First-principles data

formula & symmetry & case & functional & near-Fermi-level density of states (DOS, window half-width ≈ 0.4 eV) [states/eV per atom] \\
\hline
RuRhNiAl3 & P4mm & - & HISS & 0.171 \\
monoclinic gold silver indium antimonide Au7AgIn2Sb2 & No. 12 & substitutional Ge on the Sb site (GeSb), 1 out of 4 & GAM & 0.408 \\